DFT results

We ran DFT (r2SCAN) on rhombohedral CaPbIn$_{2}$O$_{6}$ in R3 and found that its electrons per atom (filled shells, Pb 6s) is 0.9, its band centre from the valence band top (filled shells, Pb 6s) is -6.43 eV, its electrons per atom (filled shells, Pb 6p) is 0.9, its band centre from the valence band top (filled shells, Pb 6p) is -2.80 eV, its electrons per atom (filled shells, In 5s) is 0.6 and its band centre from the valence band top (filled shells, In 5s) is -4.36 eV.